Simulation summary

formula, space group, theory, remark, result
TbGa3, No. 194, DFT (r2SCAN), -, Tb 5d partial density of states at the Fermi level per eV per Tb atom 0.37; Ga 4s partial density of states at the Fermi level per eV per Ga atom 0.030; Ga 4p partial density of states at the Fermi level per eV per Ga atom 0.17
BaNbF6, No. 166, r²SCAN shifted to the HSE06 gap, -, calculated blueshift of the absorption onset from the bandgap 0.10 eV; direct absorption edge (α = 10 μm⁻¹) 8.31 eV; direct contribution to the absorption coefficient at 589 nm 0.00 per μm; ideal solar conversion efficiency of a 0.5 micron thick PV cell without phonon-assisted absorption 2.3 %
AgSiF6, No. 2, MACE-MPA-0 (machine-learned potential), -, cell volume per atom 14 Å^3/atom
Mo5Pt3, No. 65, DFT-PBEsol, without LO-TO splitting, maximum zone-center phonon frequency (no LO-TO splitting) 239 cm-1
full-Heusler Mn2TiAl, -, DFT (r2SCAN), -, Mn magnetic moment 2.39 μB; Ti magnetic moment -1.01 μB; Al magnetic moment -0.10 μB
Ac2BeO4, No. 14, DFT (r2SCAN), -, ρ_calc 9.10 g/cm3; E_coh 6.59 eV/atom
Rb2Cu2PdBr6, No. 12, r²SCAN+rVV10, -, cell volume per atom 28 Å^3/atom
W2MoS6, No. 156, r²SCAN + SOC, "The undoped crystal's own electrons and holes change the coefficient by 10 μV/K or more up to 10¹⁸ per cm³ at 900 K, and the second set's often at heavier doping and lower temperature too. Those values hang on the gap, and on giving electrons and holes the same relaxation time. r2SCAN usually makes a gap too narrow. HSE06 gives these bands a gap of 1.35 eV", intrinsic electron or hole concentration at 600 K 5.5e+15 cm^-3; intrinsic electron or hole concentration at 900 K 2.7e+17 cm^-3